Calculated properties

When Eu2MgSi2O7 [P-421m] is calculated with HSE06, the high-frequency dielectric constant is 2.91, the n is 1.70, the optical birefringence is 0.022, the normal-incidence reflectance below the band gap is 0.068 and the high-frequency polarizability α∞ is 15.3 Å³ per formula unit.
When Rb2Co2O3 (rubidium cobalt oxide) [Pnma] is calculated with r2SCAN+U and HSE06 (remark: has imaginary modes), the high-frequency dielectric constant is 3.25, the n is 1.80, the optical birefringence is 0.263, the normal-incidence reflectance below the band gap is 0.082, the high-frequency polarizability α∞ is 14.6 Å³ per formula unit and the ωLO,max is 764 1/cm.
When PbBAsO5 [P31] is calculated with HSE06, the high-frequency dielectric constant is 3.54, the n is 1.88, the optical birefringence is 0.050, the normal-incidence reflectance below the band gap is 0.094 and the high-frequency polarizability α∞ is 11.2 Å³ per formula unit.
When ZrGeO4 [I41/amd] is calculated with r2SCAN, the high-frequency dielectric constant is 4.16, the phonon contribution to the static permittivity is 10.4, the n is 2.04, the optical birefringence is 0.091, the normal-incidence reflectance below the band gap is 0.117 and the high-frequency polarizability α∞ is 8.66 Å³ per formula unit.
When Zn2OSe [I-42d] is calculated with HSE06, the high-frequency dielectric constant is 5.52, the n is 2.35, the optical birefringence is 0.035, the normal-incidence reflectance below the band gap is 0.162 and the high-frequency polarizability α∞ is 9.42 Å³ per formula unit.
When KPt2S3 (potassium platinum sulfide) [R-3m] is calculated with r2SCAN, the high-frequency dielectric constant is 7.54, the phonon contribution to the static permittivity is 3.06, the n is 2.75, the optical birefringence is 1.152, the normal-incidence reflectance below the band gap is 0.217 and the high-frequency polarizability α∞ is 22.8 Å³ per formula unit.
We ran HSE06 on NaGa(SeO3)2 [Pnma] and found that its high-frequency dielectric constant is 3.21, its n is 1.79, its optical birefringence is 0.100, its normal-incidence reflectance below the band gap is 0.080 and its high-frequency polarizability α∞ is 13.1 Å³ per formula unit.
When BaMn2O4(O2)2 [Fddd] is calculated with r2SCAN and HSE06, the high-frequency dielectric constant is 4.31, the phonon contribution to the static permittivity is 6.99, the n is 2.08, the optical birefringence is 0.813, the normal-incidence reflectance below the band gap is 0.122 and the high-frequency polarizability α∞ is 18.5 Å³ per formula unit.
When NaNd(SO4)2 [P-1] is calculated with HSE06, the high-frequency dielectric constant is 2.62, the n is 1.62, the optical birefringence is 0.051, the normal-incidence reflectance below the band gap is 0.056 and the high-frequency polarizability α∞ is 12.8 Å³ per formula unit.
When AgSnTeO6 [C2/c] is calculated with r2SCAN and HSE06, the high-frequency dielectric constant is 4.92, the phonon contribution to the static permittivity is 5.72, the n is 2.22, the optical birefringence is 0.276, the normal-incidence reflectance below the band gap is 0.143 and the high-frequency polarizability α∞ is 15.8 Å³ per formula unit.
When Li2SeO4 [R-3] is calculated with r2SCAN, the high-frequency dielectric constant is 2.44, the phonon contribution to the static permittivity is 2.46, the n is 1.56, the optical birefringence is 0.008, the normal-incidence reflectance below the band gap is 0.048 and the high-frequency polarizability α∞ is 6.74 Å³ per formula unit.
When BaCaMgAsP [Cmc21] is calculated with HSE06, the high-frequency dielectric constant is 7.59, the n is 2.75, the optical birefringence is 0.020, the normal-incidence reflectance below the band gap is 0.218 and the high-frequency polarizability α∞ is 22.3 Å³ per formula unit.
When CaCuSF [P4/nmm] is calculated with r2SCAN, the high-frequency dielectric constant is 5.13, the phonon contribution to the static permittivity is 8.81, the n is 2.27, the optical birefringence is 0.326, the normal-incidence reflectance below the band gap is 0.150 and the high-frequency polarizability α∞ is 8.30 Å³ per formula unit.
We ran HSE06 on CaFe2O(BO3)2 [R32] and found that its high-frequency dielectric constant is 2.91, its n is 1.71, its optical birefringence is 0.086, its normal-incidence reflectance below the band gap is 0.068 and its high-frequency polarizability α∞ is 15.9 Å³ per formula unit.
When PbSe2 (lead selenide) [I4/mcm] is calculated with HSE06, the high-frequency dielectric constant is 14.3, the n is 3.78, the optical birefringence is 0.356, the normal-incidence reflectance below the band gap is 0.339 and the high-frequency polarizability α∞ is 15.6 Å³ per formula unit.
We ran r2SCAN on SrMg(CO3)2 [R-3] and found that its high-frequency dielectric constant is 2.61, its phonon contribution to the static permittivity is 6.12, its n is 1.62, its optical birefringence is 0.166, its normal-incidence reflectance below the band gap is 0.056 and its high-frequency polarizability α∞ is 9.57 Å³ per formula unit.
We ran HSE06 on BaReH9 [P63/mmc] and found that its high-frequency dielectric constant is 3.53, its n is 1.88, its optical birefringence is 0.060, its normal-incidence reflectance below the band gap is 0.093 and its high-frequency polarizability α∞ is 12.4 Å³ per formula unit.
Measurements on CaWO4 (I41/a) find an electronic permittivity of 3.75 (scheelite, along c). We ran r2SCANh on CaWO4 (calcium tungsten oxide) [I41/a] and found that its high-frequency dielectric constant is 3.47, its min ω_opt(Γ) is 86 1/cm and its frequency of the highest optical mode at the Γ point (LO–TO splitting included) is 943 1/cm.
When BaAgPdF6 (barium silver palladium fluoride) [P1] is calculated with r2SCAN and HSE06, the high-frequency dielectric constant is 3.04, the phonon contribution to the static permittivity is 8.26, the n is 1.74, the optical birefringence is 0.083, the normal-incidence reflectance below the band gap is 0.073 and the high-frequency polarizability α∞ is 12.4 Å³ per formula unit.
We ran r2SCAN on Ag2CdSiSe2S2 [C2] and found that its high-frequency dielectric constant is 6.47, its phonon contribution to the static permittivity is 3.20, its n is 2.54, its optical birefringence is 0.054, its normal-incidence reflectance below the band gap is 0.190 and its high-frequency polarizability α∞ is 29.4 Å³ per formula unit.
In the lab, Ta2O5 (phase not stated) shows an electronic permittivity of 4.84 (refractive index squared) and a refractive index of 2.28 (at 400 nm). When Ta2O5 (tantalum oxide) [C2] is calculated with HSE06, the high-frequency dielectric constant is 5.06, the n is 2.25, the optical birefringence is 0.312, the normal-incidence reflectance below the band gap is 0.148 and the high-frequency polarizability α∞ is 10.8 Å³ per formula unit.
When BaSrSeS [R3m] is calculated with HSE06, the high-frequency dielectric constant is 4.51, the n is 2.12, the optical birefringence is 0.001, the normal-incidence reflectance below the band gap is 0.129 and the high-frequency polarizability α∞ is 16.2 Å³ per formula unit.
We ran HSE06 on Sr2CaPN [P4/mmm] and found that its high-frequency dielectric constant is 7.11, its n is 2.67, its optical birefringence is 0.158, its normal-incidence reflectance below the band gap is 0.207 and its high-frequency polarizability α∞ is 19.3 Å³ per formula unit.
We ran HSEsol on Cu2CdTiSe4 [Pmn21] and found that its high-frequency dielectric constant is 8.47, its min ω_opt(Γ) is 38 1/cm and its frequency of the highest optical mode at the Γ point (LO–TO splitting included) is 362 1/cm.